Simulation summary

Ba2RuOF6 [Cc] by DFT (r2SCAN) -> total-energy difference E(nonpolar reference) − E(polar) 190 meV per atom